Q: What does r2SCAN meta-GGA give for Rb2AmO4 (I4/mmm)?
A: The unit-cell volume is 260.1 Å³, the number of atoms in the cell is 14 and the volume per atom is 18.58 Å³.

Task: estimate the r2SCAN meta-GGA result for Sr2Nb2O5 (I4/mmm).
Answer: unit-cell volume (54 atoms) 772.7 Å³

Task: estimate the HSE06 hybrid DFT result for PbLaFeSnO6 (Pc) (remark: not the ground state).
Answer: unit-cell volume 257.0 Å³ and number of formula units Z 2

Task: estimate the r²SCAN+rVV10 result for Cu2NiAl (Fm-3m).
Answer: unit-cell volume 185.3 Å³ and number of formula units Z 4

Q: What does DFT (PBE) give for CsRbSnClI5 (Imm2)?
A: The unit-cell volume (18 atoms) is 833.4 Å³.

Task: estimate the PET-OMat-S (machine-learned potential) result for PdNiSi2 (Pmc21).
Answer: unit-cell volume 108.3 Å³ and number of formula units Z 2

Task: estimate the r2SCAN meta-GGA result for SrGe2O5 (Cmce).
Answer: unit-cell volume 731.5 Å³, number of formula units Z 8 and volume per atom 11.43 Å³

Task: estimate the r²SCAN+rVV10 result for KMoON (P63mc).
Answer: unit-cell volume 96.24 Å³, number of formula units Z 2 and volume per atom 12.03 Å³